DFT results

| Formula | Symmetry | Method | Result |
|---|---|---|---|
| YMoO₄ | C2/c | r2SCAN+U | average Bader volume per Y atom 11.9 Å³; average Bader volume per Mo atom 10.1 Å³; average Bader volume per O atom 12.8 Å³ |
| Mg2Au9Zn | P4/mmm | DFT-r2SCAN | average Bader volume per Mg atom 5.6 Å³; average Bader volume per Au atom 20.2 Å³; average Bader volume per Zn atom 11.8 Å³ |
| La₂Mg₆Ge₃ | P6̄2m | DFT-r2SCAN | average Bader volume per La atom 25.7 Å³; average Bader volume per Mg atom 9.1 Å³; average Bader volume per Ge atom 42.7 Å³ |
| Y₃Ru₂Zn₉ | Immm | DFT-r2SCAN | average Bader volume per Y atom 15.8 Å³; average Bader volume per Ru atom 20.4 Å³; average Bader volume per Zn atom 17.1 Å³ |